Computed values

* monoclinic CaCo<sub>2</sub>Mn<sub>4</sub>O<sub>12</sub> in C2: r2SCAN+U+rVV10 magnetic ordering (Curie) temperature 14 K, mean-field ordering temperature 37 K, Curie-Weiss temperature θ<sub>CW</sub> 37 K, total magnon bandwidth W<sub>mag</sub> 11 meV
* monoclinic VF<sub>3</sub> (vanadium(III) fluoride) in P2<sub>1</sub>/c: r2SCAN+U magnetic ordering (Curie) temperature 39 K, mean-field ordering temperature 64 K, Curie-Weiss temperature θ<sub>CW</sub> 64 K, total magnon bandwidth W<sub>mag</sub> 33 meV, spin wave stiffness D 29 meV Å², exchange stiffness coefficient 0.46 pJ/m
* MgCoO(PO4) in P-1: r2SCAN+U magnetic ordering (Curie) temperature 168 K, mean-field ordering temperature 846 K, Curie-Weiss temperature θ<sub>CW</sub> -887 K, total magnon bandwidth W<sub>mag</sub> 108 meV
* Zr2Mn3Ni in R-3m: r2SCAN magnetic ordering (Curie) temperature 695 K, mean-field ordering temperature 824 K, Curie-Weiss temperature θ<sub>CW</sub> 824 K, total magnon bandwidth W<sub>mag</sub> 251 meV
* monoclinic VBO<sub>3</sub> (vanadium borate) in P2<sub>1</sub>/m: r2SCAN+U magnetic ordering (Curie) temperature 30 K, mean-field ordering temperature 46 K, Curie-Weiss temperature θ<sub>CW</sub> 46 K, total magnon bandwidth W<sub>mag</sub> 23 meV, spin wave stiffness D 21 meV Å², exchange stiffness coefficient 0.36 pJ/m; vs observed: VBO3 (calcite type, R-3c): Curie temperature = 32.5 K
* monoclinic Ca<sub>3</sub>Cu<sub>3</sub>O<sub>16</sub>P<sub>4</sub> in P2<sub>1</sub>/c: r2SCAN+U magnetic ordering (Curie) temperature 2.9 K, mean-field ordering temperature 24 K, Curie-Weiss temperature θ<sub>CW</sub> -17 K, total magnon bandwidth W<sub>mag</sub> 12 meV; vs observed: Curie temperature = 0.8 K
* monoclinic IrO<sub>6</sub>Sr<sub>3</sub>Zn in C2/c: r2SCAN magnetic ordering (Curie) temperature 25 K, mean-field ordering temperature 40 K, Curie-Weiss temperature θ<sub>CW</sub> 40 K, total magnon bandwidth W<sub>mag</sub> 38 meV, spin wave stiffness D 81 meV Å², exchange stiffness coefficient 0.22 pJ/m
* monoclinic InO<sub>6</sub>Sr<sub>2</sub>W in P2<sub>1</sub>/c: r2SCAN+U magnetic ordering (Curie) temperature 6.1 K, mean-field ordering temperature 8.0 K, Curie-Weiss temperature θ<sub>CW</sub> 8.0 K, total magnon bandwidth W<sub>mag</sub> 6.9 meV, spin wave stiffness D 21 meV Å², exchange stiffness coefficient 0.06 pJ/m
* NaSr3MoO6 in C2/c: r2SCAN+U magnetic ordering (Curie) temperature 7.5 K, mean-field ordering temperature 9.7 K, Curie-Weiss temperature θ<sub>CW</sub> 9.7 K, total magnon bandwidth W<sub>mag</sub> 8.5 meV, spin wave stiffness D 30 meV Å², exchange stiffness coefficient 0.08 pJ/m
* triclinic MgO<sub>6</sub>V<sub>3</sub> in P1: r2SCAN+U magnetic ordering (Curie) temperature 135 K, mean-field ordering temperature 273 K, Curie-Weiss temperature θ<sub>CW</sub> 265 K, total magnon bandwidth W<sub>mag</sub> 151 meV, spin wave stiffness D 94 meV Å², exchange stiffness coefficient 1.7 pJ/m